Computed values

GaTeCl [Pnnm, #58] by r²SCAN+rVV10 -> unit cell volume 344.0 Å³, number of formula units Z 4, volume per atom 28.67 Å³
HfCoGe₂ [P4/nmm, #129] by DFT-PBEsol -> unit cell volume 122.5 Å³, number of formula units Z 2
Cs₂Ba₄CuZn₄Si₂₉ [I-4, #82] by DFT-r2SCAN -> unit cell volume (Z = 2) 1713 Å³
Al2PSb [P4/mmm] by DFT (LDA) -> unit cell volume 77.49 Å³, number of formula units Z 1
Bi4As2Te3 [P-3m1] by r²SCAN+D4 -> unit cell volume (9 atoms) 287.5 Å³
body-centered orthorhombic beryllium hydride by r²SCAN+rVV10 -> unit cell volume (36 atoms) 275.4 Å³
In₅B₂AlP₈ [Pm, #6] by DFT-PBEsol -> unit cell volume (16 atoms) 332.8 Å³
ScMg₂ [Cmcm, #63] by HSEsol -> unit cell volume 271.0 Å³, number of atoms in the cell 12
Nb₂SnO₆ [P-3m1, #164] by DFT-r2SCAN -> unit cell volume 103.0 Å³, number of formula units Z 1
Ho₃ScO₆ [R-3, #148] by r²SCAN+rVV10 -> unit cell volume (hexagonal axes, 60 atoms) 825.6 Å³, volume per atom 13.76 Å³
delafossite copper gallium oxide by MS2 -> unit cell volume (hexagonal axes) 131.2 Å³, number of formula units Z 3, volume per atom 10.93 Å³
chromium disulfide [Pa-3, #205] by DFT-PBEsol -> unit cell volume 178.1 Å³, number of formula units Z 4
Nb₂ON₂F [Fmmm, #69] by DFT-r2SCAN -> unit cell volume 653.8 Å³, number of formula units Z 8
HfNiBe₄ [P-6m2, #187] by DFT-r2SCAN -> unit cell volume (6 atoms) 63.96 Å³
lithium gallium selenide [Ibam, #72] by r²SCAN+D3(BJ) -> unit cell volume (Z = 4) 351.2 Å³
RbTlSnCl₆ [P-31c, #163] by r²SCAN+rVV10 -> unit cell volume (18 atoms) 571.5 Å³
Ta₂Mo₂GaB₄ [Immm, #71] by DFT-r2SCAN -> unit cell volume (18 atoms) 200.9 Å³
CaAuSb [P6₃/mmc, #194] by DFT-r2SCAN -> unit cell volume 153.8 Å³, number of formula units Z 2
Cd₃Pb₂Se₄Te [Cm, #8] by PET-OMat-S (machine-learned potential) -> unit cell volume 696.0 Å³, number of formula units Z 2
Cs₃Bi₇Se₁₂ [Cm, #8] by PET-OMat-S+D3(BJ) (machine-learned potential) -> unit cell volume (44 atoms) 1444 Å³
AlSi₈C₈N [P3m1, #156] by r²SCAN+rVV10 -> unit cell volume (Z = 1) 185.8 Å³
hexagonal sodium bismuthide [P6₃/mmc, #194] by PW91 -> unit cell volume 254.2 Å³, number of atoms in the cell 8
rock-salt titanium carbide by GFN1-xTB (tight binding) -> unit cell volume (8 atoms) 78.38 Å³
TaSn₂ [P6₂22, #180] by DFT-r2SCAN -> unit cell volume (Z = 3) 184.9 Å³, volume per atom 20.55 Å³
C₁₄H₈ClNO₂ [P2₁2₁2₁, #19] by SCAN+rVV10 (remark: doubtful: the cell isn't fully relaxed) -> unit cell volume (104 atoms) 1045 Å³
K₂PbPuSe₄ [P2/m, #10] by r²SCAN+rVV10 -> unit cell volume 242.3 Å³, number of formula units Z 1, volume per atom 30.29 Å³
In₄Al₂B₂SbAs₇ [Amm2, #38] by MACE-MPA-0 (machine-learned potential) -> unit cell volume 784.2 Å³, number of formula units Z 2
RbSmSe2 [R-3m] by DFT-PBE -> unit cell volume (hexagonal axes, Z = 3) 388.9 Å³
1T-silicon ditelluride [P-3m1, #164] by vdW-DF3-opt2 -> unit cell volume 82.02 Å³, number of atoms in the cell 3
Pd₇SnSe₂ [I4/mmm, #139] by DFT-r2SCAN -> unit cell volume (Z = 2) 340.2 Å³
Au₄AgSn [C2/m, #12] by PET-MAD-S 1.6 (machine-learned potential) -> unit cell volume (12 atoms) 223.0 Å³, volume per atom 18.58 Å³
InGaAl₂P₃Sb [Cm, #8] by DFT-PBEsol -> unit cell volume 374.5 Å³, number of formula units Z 2